{"formula": "intermetallic Sc4Pt7Ga6", "sg": "Im-3m", "xc": "r2SCAN", "states at the Fermi level per eV per atom of its element (Sc 3d)": 0.54, "states at the Fermi level per eV per atom of its element (Pt 5d)": 0.11, "states at the Fermi level per eV per atom of its element (Ga 4s)": 0.022, "states at the Fermi level per eV per atom of its element (Ga 4p)": 0.18}
{"formula": "Pm-3m SrMg(100)/I-4 Cu2ZnSnSe4(100) stack", "xc": "r²SCAN+rVV10", "shortest distance across [Å]": 2.55, "interface dipole [eV]": -2.16}